r2SCAN predicts that orthorhombic CaNiAs2 (space group Cmcm, No. 63) has an electric field gradient Vzz at Ca of 0.60 ×10²¹ V/m², an asymmetry parameter of the electric field gradient at Ca of 0.38, a Ca quadrupolar coupling magnitude of 0.589 MHz, a highest-frequency Ca NQR line of 0.124 MHz, an electric field gradient Vzz at Ni of 2.44 ×10²¹ V/m² and an asymmetry parameter of the electric field gradient at Ni of 0.29.
r2SCAN with spin–orbit coupling predicts that electrons in monoclinic Sr6TeSe5 (space group C2/m, No. 12) has an absolute Seebeck coefficient S(T = 900 K) at doping level N = 1e+18 cm⁻³ of -630 μV K⁻¹, an absolute Seebeck coefficient S(T = 900 K) at doping level N = 1e+19 cm⁻³ of -432 μV K⁻¹, an absolute Seebeck coefficient S(T = 900 K) at doping level N = 1e+20 cm⁻³ of -239 μV K⁻¹ and an absolute Seebeck coefficient S(T = 900 K) at doping level N = 1e+21 cm⁻³ of -81 μV K⁻¹.
DD-RSH-CAM predicts that Si_Ga in monoclinic ScGa7N8 (space group Cm, No. 8) (Wyck. 4b, frac. coords. 0.25 0.25 0.5) has a (+1/0) level relative to the valence band maximum of 3.74 eV and a (+1/0) level's depth below the conduction band minimum of 0.03 eV.
HSE06@PBE predicts that tetragonal Cs2HI (space group P4/mbm, No. 127) (+0.5% (001) biaxial strain) has a calculated minimum direct band gap of 3.929 eV.
r2SCAN gives YNiAl (space group P-62m) a formation energy from the elements of -0.59 eV per atom.
PBEsol predicts that triclinic SrCa2In2As4 (space group P1, No. 1) (Cm ordering) has a volume per atom of 27.5 Å^3/atom.
r2SCAN gives tetragonal TaPt3Al2 (space group P4/mmm, No. 123) a product of resistivity and electron mean free path along the least favourable axis of 11.6 ×10⁻¹⁶ Ω m².
r2SCAN gives tetragonal Pt3CuZn2 (space group P4/mmm, No. 123) a color coordinate L* of 80, an a* coordinate in CIELAB color space of 0.00, a CIE b* of 2 and a C* of 2.
r2SCAN with spin–orbit coupling predicts that tetragonal Zr4CoAg (space group P4/mmm, No. 123) has a Co orbital moment for magnetization along the c axis of 0.050 μB and a Co orbital moment for magnetization along the a axis of 0.056 μB.
r2SCAN predicts that cubic UNiSn (space group F-43m, No. 216) has an abs(m_spin) on U (SOC) of 1.79 μB.
r2SCAN gives Pb3ZrTi2O9 (space group Pmm2) (remark: signs depend on the cell's orientation) an ionic contribution to the clamped EO tensor element r51 of -33.1 pm/V, an ionic contribution to the clamped EO tensor element r42 of -19.7 pm/V, an ionic contribution to the clamped EO tensor element r13 of -5.55 pm/V, an ionic contribution to the clamped EO tensor element r23 of -5.58 pm/V and an ionic contribution to the clamped EO tensor element r33 of -3.70 pm/V.
r2SCAN predicts that monoclinic GaAlP2 (space group P2/m, No. 10) has an a-axis length of 6.666 Å, a unit-cell edge length b of 3.853 Å, a unit-cell edge length c of 6.826 Å, a mass per unit volume of 3.178 g cm⁻³, an average nearest-neighbor distance of 2.296 Å and a conventional-cell β of 109.0 deg.